Simulation summary

formula; space group; functional; result
AuPdCuSn; I-4m2; GGA-PBEsol; "unit cell volume 127.6 Å³; number of formula units Z 2; volume per atom 15.95 Å³"
ordered As₂Te₀.₅Se₂.₅; P1; r2SCAN meta-GGA; "unit-cell volume (10 atoms) 319.1 Å³; volume per atom 31.91 Å³"
calcium titanium trioxide (CaTiO₃); R3c; HSE06 hybrid DFT; "unit cell volume (hexagonal axes, 30 atoms) 338.7 Å³; volume per atom 11.29 Å³"
Zr3TiSb4; R3; r2SCAN meta-GGA; "volume of the unit cell (hexagonal axes) 530.6 Å³; number of formula units Z 3"
YFO (YFeO₃); R3c; SevenNet-0 (machine-learned potential); "unit cell volume (hexagonal axes, 30 atoms) 363.7 Å³; volume per atom 12.12 Å³"
IrCo₂Cu₂Al; Imm2; GGA-PBEsol; "volume of the conventional unit cell 146.1 Å³; number of atoms in the cell 12; volume per atom 12.17 Å³"
CdZnGe₂As₄; I4̄; HSE06 hybrid DFT; "unit cell volume (16 atoms) 384.5 Å³; volume per atom 24.03 Å³"
Ba2ScAgO4; P4/mmm; SCAN+rVV10; volume of the conventional unit cell (8 atoms) 141.1 Å³
Ge₂SnS₂Te; Cm; HSEsol; "unit cell volume 281.1 Å³; number of formula units Z 2"
In₂AlAs₂Sb; Imm2; SevenNet-l3i5 (machine-learned potential); "cell volume 357.5 Å³; number of formula units Z 2"
Ca3Cu2Be2As4; P-3m1; r2SCAN+rVV10; cell volume (Z = 1) 207.5 Å³
WMo₅N₃; P3m1; r2SCAN meta-GGA; "cell volume (Z = 1) 107.7 Å³; volume per atom 11.97 Å³"
SrHfTaNbO₈; Cm; SevenNet-0+D3(BJ) (machine-learned potential); "volume of the unit cell 339.0 Å³; number of formula units Z 2"
InSb₃S₆; R3m; vdW-DF-C09; "cell volume (hexagonal axes, 30 atoms) 700.4 Å³; volume per atom 23.35 Å³"
elemental tin (Sn); Fmmm; SevenNet-0 (machine-learned potential); "cell volume V 111.7 Å³; number of atoms in the cell 4; volume per atom 27.94 Å³"
TlErZnS3; R3m; r2SCAN+rVV10; "unit cell volume (hexagonal axes) 419.0 Å³; number of atoms in the cell 18"